Laboratory data

Researchers measured Mn3Ga (I4/mmm, polycrystal, tetragonal DO22, fit below 5 K) and found that its Sommerfeld coefficient is 19 mJ/(mol K²).
When Al (printed for a 27 g block, i.e. one mole) is measured, the Sommerfeld coefficient is 1.4 mJ/(mol K²).
When UPd2Al3 (determined slightly above Tc) is measured, the Sommerfeld coefficient is 140 mJ/(mol K²).
When CeSn3.05 (zero field, at 0 K) is measured, the Sommerfeld coefficient is 61 mJ/(mol K²).